DFT results

Compound; Symmetry; System; Functional; Remark; Result; experimental value
Ge2S3Te; P3m1; -; DFT-HSE06; doubtful: it includes the strain energy of another functional's geometry; E_form -0.08 eV atom⁻¹; -
TlCd2InBr6; C2/c; -; r2SCAN+rVV10; -; "principal EFG component V_zz at the Tl site 4.81 ×10²¹ V/m²; Tl-site field-gradient asymmetry parameter 0.52; principal EFG component V_zz at the Cd site -8.54 ×10²¹ V/m²; Cd-site field-gradient asymmetry parameter 0.59; principal EFG component V_zz at the In site -2.03 ×10²¹ V/m²; In-site field-gradient asymmetry parameter 0.08"; -
Nb2Ni9Au; P4/mmm; -; DFT-r2SCAN; -; average volume per atom 12.1 Å^3/atom; -
In5N3P2(11-20) surface; R3m; t_film = 7.5 Å; DFT (LDA); -; VBM depth below vacuum 5.44 eV; -
La6TaO12; R-3; -; DFT-r2SCAN; -; average volume per atom 16.1 Å^3/atom; -
Ca3Ge3Si; C2/m; -; DFT-r2SCAN; -; "lightness (L*) 72; CIE 1976 a* coordinate 0.00; b* coordinate in CIELAB colour space -2; chroma in the CIE L*a*b* colour space 2"; -
Hf2MnZn6; P-3m1; -; r2SCAN with spin–orbit coupling; -; orbital moment per Hf atom (M ∥ a) 0.002 Bohr magnetons; -
wurtzite BeS; P63mc; -; DFT-PBEsol; -; E_form -1.11 eV atom⁻¹; BeS (zincblende, F-43m): formation enthalpy -56 kcal/mol (298.15 K, solution calorimetry)
AuGeP; C2; -; DFT-r2SCAN; without LO-TO splitting; maximum zone-center phonon frequency (no LO-TO splitting) 431 cm⁻¹; -
wurtzite GaN; P63mc; Li on Ga's site next to Li on Ga's site; DFT-HSE06; the host may rearrange around Li_Ga–Li_Ga(-1); "trap level E_t − E_v (-1/-3) 1.58 eV; trap depth E_c − E_t (-1/-3) 1.62 eV"; -
ZrSnPo; P4/nmm; -; r2SCAN+rVV10; -; "ε″ (interband, 3 eV) 21; ε″ (interband, 5 eV) 14"; -
θ-AlF3; -; lithium in an interstitial position, in the growth limit that most favours this defect; r2SCAN with HSE06 band edges; further charges may be stable; energy of formation for net charge +1 with the electron chemical potential at the VBM -6.17 eV; -
MgTi2Mo; P4/mmm; -; DFT-r2SCAN; -; "principal EFG component V_zz at the Mg site -0.80 ×10²¹ V/m²; Mg-site field-gradient asymmetry parameter 0.00; magnitude of the Mg quadrupole coupling constant 3.85 MHz; highest Mg NQR frequency 1.15 MHz; principal EFG component V_zz at the Ti site 2.54 ×10²¹ V/m²; Ti-site field-gradient asymmetry parameter 0.00"; -
KMg4Sb3; P4/mmm; -; r2SCAN+rVV10; -; conduction-band effective mass 0.41 m_0; -
MnAs2O7; P2_1; -; r2SCAN+U; -; "largest local spin moment inside an integration sphere 2.60 Bohr magnetons; energy of the lowest competing magnetic order relative to the lowest altermagnetic order -2.7 meV per magnetic atom"; -
RuRh2Pt(100) surface; I-4m2; t_film = 3.8 Å; HSE03; -; work function 5.28 eV; -
Na3Pm2BiTe6; C2/m; -; DFT-HSE06; 4f levels left out; computed smallest valence-to-conduction band separation at the same k-point 2.53 eV; -
P2Se3; P-3m1; -; DFT (LDA); -; softest optical mode frequency at q = 0 (negative if unstable) 90.35 cm⁻¹; -
TiMo3Ga2C2; P3m1; -; DFT-r2SCAN; -; "occupation n_3d per Ti atom 2.9; titanium 3d band centre (filled states only, Fermi level at zero) -2.77 eV; occupation n_4d per Mo atom 5.2; molybdenum 4d band centre (filled states only, Fermi level at zero) -3.48 eV; occupation n_4s per Ga atom 1.1; gallium 4s band centre (filled states only, Fermi level at zero) -6.75 eV"; -
HfZrSn; Pnma; -; GAM; -; DOS near E_F (about ±0.4 eV) 0.785 states/eV per atom; -
GdHgGa; P6_3/mmc; -; OFR2; -; "DOS near E_F (about ±0.2 eV) 0.478 states/eV per atom; spin polarisation in the vicinity of the Fermi level -11.30 %; highest spin magnetic moment among all atomic sites 6.785 Bohr magnetons"; -
CaC2-type BaC2; -; mobile electrons; HSE06 with spin–orbit coupling; -; "Seebeck coefficient (1e+18 cm⁻³ doping, 600 K) -570 μV/K; Seebeck coefficient (1e+19 cm⁻³ doping, 600 K) -373 μV/K; Seebeck coefficient (1e+20 cm⁻³ doping, 600 K) -185 μV/K; Seebeck coefficient (1e+21 cm⁻³ doping, 600 K) -55 μV/K"; -
Ba2SnBiP; P2_1/m; -; r2SCAN+rVV10; -; "G 6.5 GPa; Young's modulus E 18.0 GPa; Poisson's ratio 0.39; crystal density 5.52 g/cm^3; inverse volume compressibility 27.6 GPa; universal anisotropy factor A_U 4.8"; -
Pb3Sn2Se2Te3(110) surface; C2/m; t_film = 8.3 Å; DFT (LDA); -; computed bandgap energy 0.78 eV; -